InP(111)B/AlAs(111)A heterostructure, coincidence cell 3 / r2SCAN+rVV10 (remark: not checked against measurements) / valence offset (film less substrate) 0.13 eV / conduction offset (film less substrate) -0.50 eV
BaZrN2(001)/ZnAl2O4(100) heterostructure / r2SCAN+rVV10 with HSE06 band edges / valence offset (film less substrate) 3.44 eV / conduction offset (film less substrate) -0.619 eV
SnO(001)/tetragonal BaTiO3(210) heterostructure / r2SCAN+rVV10 with HSE06 band edges / valence offset (film less substrate) 3.03 eV / conduction offset (film less substrate) -0.0159 eV
Ce2N2Se(01-11)/KDyS2(10-11) heterostructure / r2SCAN+rVV10 with HSE06 band edges (remark: 4f levels left out) / valence offset (film less substrate) 0.21 eV / conduction offset (film less substrate) -1.08 eV